{"compound": "ZrTa₂Ru₃", "space_group": "P4/mmm, #123", "method": "r²SCAN", "total spin moment [μB per formula unit]": 0.00}
{"compound": "Ba₂RuTaO₆", "space_group": "Fm3̄m, #225", "method": "r²SCAN+rVV10", "net magnetic moment [μB per formula unit]": 1.00}
{"compound": "TlAgCd₂Se₄", "space_group": "I4̄2m, #121", "method": "r²SCAN+rVV10", "magnetic moment [μB/formula unit]": 0.00}
{"compound": "(CO₂)₂(SO₃)", "space_group": "P2₁, #4", "method": "r²SCAN+rVV10", "net magnetic moment per formula unit [μB]": 0.00}
{"compound": "CoReF6", "space_group": "R-3", "method": "r²SCAN", "magnetic moment [μB per formula unit]": 0.00}
{"compound": "CeYNi₂Bi₂", "space_group": "P4̄m2, #115", "method": "v2-sregTM", "remark": "another spin order may be lower", "total magnetic moment per formula unit [μB]": 0.90}
{"compound": "Ta₄V₂N₃", "space_group": "C2/m, #12", "method": "r²SCAN", "net moment [μB per formula unit]": 0.00}
{"compound": "MnMoCl₆", "space_group": "R3̄, #148", "method": "r²SCAN+U+rVV10", "net magnetic moment per formula unit [μB]": 3.00}
{"compound": "AgTa₂Te₄", "space_group": "Pm, #6", "method": "r²SCAN", "total magnetic moment [μB per formula unit]": 0.00}
{"compound": "CrSi₂ (chromium disilicide)", "space_group": "Fddd, #70", "method": "r²SCAN", "magnetic moment [μB per formula unit]": 0.00}
{"compound": "Ni5Ge3", "space_group": "C2/c", "method": "r²SCAN", "total spin moment per formula unit [μB]": 0.00}
{"compound": "AlB₃O₆ (aluminum metaborate)", "space_group": "P6₃/m, #176", "method": "r²SCAN", "total spin moment [μB/formula unit]": 0.00}
{"compound": "Ag3MnCl8", "space_group": "C2/m", "method": "r²SCAN+U+rVV10", "net moment [μB per formula unit]": 0.00}
{"compound": "Co₂IrGa", "space_group": "F4̄3m, #216", "method": "r²SCAN", "magnetic moment per formula unit [μB]": 3.87}
{"compound": "Co₂Pd₂Pt₆Si", "space_group": "P4/mmm, #123", "method": "r²SCAN", "total magnetic moment per formula unit [μB]": 6.23}
{"compound": "LaNi3PdGa", "space_group": "P2/m", "method": "r²SCAN", "total spin moment [μB/formula unit]": 0.00}
{"compound": "W2MnSi", "space_group": "Fm-3m", "method": "PBE", "remark": "not the ground state; doubtful", "magnetic moment [μB/formula unit]": 1.62}
{"compound": "CaMg₂N₂ (calcium magnesium nitride)", "space_group": "P3̄m1, #164", "method": "r²SCAN", "total magnetic moment [μB per formula unit]": 0.00}
{"compound": "zircon-type YAsO4", "space_group": "I41/amd", "method": "r²SCAN", "net moment [μB per formula unit]": 0.00}
{"compound": "UPt₂In", "space_group": "Fm3̄m, #225", "method": "LDA", "remark": "not the ground state", "magnetic moment [μB/formula unit]": 1.28}
{"compound": "IrNi₃", "space_group": "P4/mmm, #123", "method": "r²SCAN+rVV10", "remark": "another spin order may be lower", "magnetic moment per formula unit [μB]": 2.98}
{"compound": "Na2RuSbO6", "space_group": "R-3", "method": "r²SCAN", "total magnetic moment per formula unit [μB]": 0.00}
{"compound": "K18Ni10Sn11O40", "space_group": "P1", "method": "r²SCAN+U", "remark": "the magnetic order is undecided", "net magnetic moment [μB per formula unit]": 0.00}
{"compound": "NdC₄SeI", "space_group": "P3̄m1, #164", "method": "r²SCAN+rVV10", "remark": "4f moments left out", "net moment per formula unit [μB]": 0.00}